Computed values

When Ba2Ca2As2O [I4/mmm, tetragonal] is calculated with HSE06 with spin–orbit coupling, the intrinsic electron or hole concentration at 600 K is 1.5e+15 per cm³ and the intrinsic electron or hole concentration at 900 K is 7.6e+16 per cm³.
We ran r²SCAN with spin–orbit coupling on B2 IrAl [Pm-3m, cubic] (remark: The undoped crystal's own electrons and holes change the coefficient by 10 μV/K or more up to 10²¹ per cm³ at 300 K, up to 10²¹ at 600 K and up to 10²¹ at 900 K, and the second set's often at heavier doping and lower temperature too. Those values, of which some even have their sign reversed, hang on the overlap, and on giving electrons and holes the same relaxation time. HSE06 gives these bands no gap) and found that its intrinsic electron or hole concentration at 300 K is 2.1e+21 per cm³, its intrinsic electron or hole concentration at 600 K is 2.1e+21 per cm³ and its intrinsic electron or hole concentration at 900 K is 2.2e+21 per cm³.
When BiOSe [I4/mmm, tetragonal] is calculated with r²SCAN with spin–orbit coupling (remark: The undoped crystal's own electrons and holes change the coefficient by 10 μV/K or more up to 10¹⁹ per cm³ at 600 K and up to 10²⁰ at 900 K, and the second set's often at heavier doping and lower temperature too. Those values, of which some even have their sign reversed, hang on the gap, and on giving electrons and holes the same relaxation time. r2SCAN usually makes a gap too narrow. HSE06 gives these bands a gap of 0.86 eV), the intrinsic electron or hole concentration at 300 K is 3.1e+15 per cm³, the intrinsic electron or hole concentration at 600 K is 1.2e+18 per cm³ and the intrinsic electron or hole concentration at 900 K is 1.2e+19 per cm³.
We ran HSE06 with spin–orbit coupling on MoO2Br2 [Cc] and found that its intrinsic electron or hole concentration at 900 K is 1.5e+15 per cm³.
When BaSn2O3 [Imma, orthorhombic] is calculated with r²SCAN with spin–orbit coupling (remark: The undoped crystal's own electrons and holes change the coefficient by 10 μV/K or more up to 10¹⁸ per cm³ at 900 K, and the second set's often at heavier doping and lower temperature too. Those values hang on the gap, and on giving electrons and holes the same relaxation time. r2SCAN usually makes a gap too narrow. HSE06 gives these bands a gap of 1.28 eV), the intrinsic electron or hole concentration at 600 K is 7.7e+15 per cm³ and the intrinsic electron or hole concentration at 900 K is 3e+17 per cm³.
When ZnIr2Se4 [Fd-3m, cubic] is calculated with HSE06 with spin–orbit coupling, the intrinsic electron or hole concentration at 900 K is 2e+16 per cm³.
We ran r²SCAN with spin–orbit coupling on LaPdP [P63/mmc, hexagonal] (remark: The undoped crystal's own electrons and holes change the coefficient by 10 μV/K or more up to 10²⁰ per cm³ at 300 K, up to 10²¹ at 600 K and up to 10²¹ at 900 K, and the second set's often at heavier doping and lower temperature too. Those values, of which some even have their sign reversed, hang on the overlap, and on giving electrons and holes the same relaxation time. r2SCAN can close a real gap. HSE06 gives these bands no gap) and found that its intrinsic electron or hole concentration at 300 K is 5e+20 per cm³, its intrinsic electron or hole concentration at 600 K is 5.6e+20 per cm³ and its intrinsic electron or hole concentration at 900 K is 6.7e+20 per cm³.
We ran r²SCAN with spin–orbit coupling on Mg3PN [P4/mbm, tetragonal] and found that its intrinsic electron or hole concentration at 900 K is 3e+14 per cm³.
When YRh3Si2 [P6/mmm, hexagonal] is calculated with HSE06 with spin–orbit coupling, the intrinsic electron or hole concentration at 300 K is 8.4e+21 per cm³, the intrinsic electron or hole concentration at 600 K is 8.5e+21 per cm³ and the intrinsic electron or hole concentration at 900 K is 8.6e+21 per cm³.
We ran r²SCAN with spin–orbit coupling on Si2Se [Cmcm, orthorhombic] (remark: The undoped crystal's own electrons and holes change the coefficient by 10 μV/K or more up to 10¹⁹ per cm³ at 300 K, up to 10²⁰ at 600 K and up to 10²⁰ at 900 K, and the second set's often at heavier doping and lower temperature too. Those values, of which some even have their sign reversed, hang on the gap, and on giving electrons and holes the same relaxation time. r2SCAN usually makes a gap too narrow. HSE06 gives these bands a gap of 0.50 eV) and found that its intrinsic electron or hole concentration at 300 K is 3.3e+18 per cm³, its intrinsic electron or hole concentration at 600 K is 1.6e+19 per cm³ and its intrinsic electron or hole concentration at 900 K is 3.5e+19 per cm³.